First-principles data

| formula | space group | method | result |
|---|---|---|---|
| hexagonal LaRh3Sn2 | P6/mmm | r²SCAN | worst-axis ρ_0λ 41.6 ×10⁻¹⁶ Ω m² |
| monoclinic Ti5N2 | C2/c | r²SCAN | worst-axis ρ_0λ 30.5 ×10⁻¹⁶ Ω m² |
| orthorhombic KCaReH9 | Pnma | r²SCAN | worst-axis ρ_0λ 241 ×10⁻¹⁶ Ω m² |
| La2ZrNi9 | R-3m | r²SCAN | worst-axis ρ_0λ 19.6 ×10⁻¹⁶ Ω m² |
| orthorhombic LaAgGa | Pmma | r²SCAN | worst-axis ρ_0λ 32.4 ×10⁻¹⁶ Ω m² |
| Cs2Cu5Se4 | Cmcm | r²SCAN | worst-axis ρ_0λ 647 ×10⁻¹⁶ Ω m² |
| orthorhombic Y5Mg2Ni2 | Cmce | r²SCAN | worst-axis ρ_0λ 39.9 ×10⁻¹⁶ Ω m² |
| orthorhombic Ti2TaB | Cmcm | r²SCAN | worst-axis ρ_0λ 27.3 ×10⁻¹⁶ Ω m² |
| Rb2ThPuSe4 | P2/m | r²SCAN+rVV10 | worst-axis ρ_0λ 812 ×10⁻¹⁶ Ω m² |
| hexagonal HfCo5 | P6/mmm | r²SCAN | worst-axis ρ_0λ 11.0 ×10⁻¹⁶ Ω m²; spin polarization of the current 48 % |
| orthorhombic Sc5Co2Al4 | Pbam | r²SCAN | worst-axis ρ_0λ 50.3 ×10⁻¹⁶ Ω m² |
| tetragonal CaNiRuP2 | I-4m2 | r²SCAN | worst-axis ρ_0λ 24.1 ×10⁻¹⁶ Ω m² |
| ZrZn11Ga | C2/m | r²SCAN | worst-axis ρ_0λ 18.8 ×10⁻¹⁶ Ω m² |
| tetragonal La2CoRuGe2 | P-4m2 | r²SCAN | worst-axis ρ_0λ 34.2 ×10⁻¹⁶ Ω m² |
| tetragonal Ba2Mg2SnSi | P4mm | r²SCAN | worst-axis ρ_0λ 309 ×10⁻¹⁶ Ω m² |
| orthorhombic La4CuTe3 | Cmmm | r²SCAN+rVV10 | worst-axis ρ_0λ 51.1 ×10⁻¹⁶ Ω m²; spin polarization of the current -18 % |
| monoclinic NiZn8Ga2 | C2/m | r²SCAN | worst-axis ρ_0λ 21.1 ×10⁻¹⁶ Ω m² |
| Hf2V3Ge4 | P21/c | r²SCAN | worst-axis ρ_0λ 22.1 ×10⁻¹⁶ Ω m² |
| tetragonal Hf3TcRu2 | P4/mmm | r²SCAN | worst-axis ρ_0λ 17.1 ×10⁻¹⁶ Ω m² |
| tetragonal NiPd2Pt2 | I4/mmm | r²SCAN | worst-axis ρ_0λ 10.6 ×10⁻¹⁶ Ω m²; spin polarization of the current 10 % |
| Pd4Pt3Au2 | C2/m | r²SCAN | worst-axis ρ_0λ 12.9 ×10⁻¹⁶ Ω m²; spin polarization of the current 17 % |
| CaIrInSn | C2/m | r²SCAN | worst-axis ρ_0λ 27.0 ×10⁻¹⁶ Ω m² |
| monoclinic Pt2Cu3Zn | P21/m | r²SCAN | worst-axis ρ_0λ 12.2 ×10⁻¹⁶ Ω m² |
| YAuGa3 | I-4m2 | r²SCAN | worst-axis ρ_0λ 33.3 ×10⁻¹⁶ Ω m² |
| orthorhombic AgCu5S4 | Pmmn | r²SCAN | worst-axis ρ_0λ 105 ×10⁻¹⁶ Ω m² |
| PdPt4Au2 | Cmmm | r²SCAN | worst-axis ρ_0λ 16.3 ×10⁻¹⁶ Ω m² |
| tetragonal La2Ir3CuSi4 | P-4m2 | r²SCAN | worst-axis ρ_0λ 44.5 ×10⁻¹⁶ Ω m² |
| hexagonal NbCrB4 | P6/mmm | r²SCAN | worst-axis ρ_0λ 19.8 ×10⁻¹⁶ Ω m² |
| Sc6PdAs2S3 | C2/m | r²SCAN | worst-axis ρ_0λ 41.4 ×10⁻¹⁶ Ω m² |
| Zr2MnAl | P4/mmm | r²SCAN | worst-axis ρ_0λ 51.0 ×10⁻¹⁶ Ω m² |
| SrFeIrAs2 | I-4m2 | r²SCAN | worst-axis ρ_0λ 34.6 ×10⁻¹⁶ Ω m² |
| MgNiSn3 | C2/m | r²SCAN | worst-axis ρ_0λ 34.4 ×10⁻¹⁶ Ω m² |